crystal & symmetry & method & mean mass of the heavier carrier [mₑ] & ratio of the heavier carrier's mean mass to the lighter one's \\
\hline
ZnBe2I4Br2 & I-42d & r2SCAN+rVV10 & 3.60 & 4.51 \\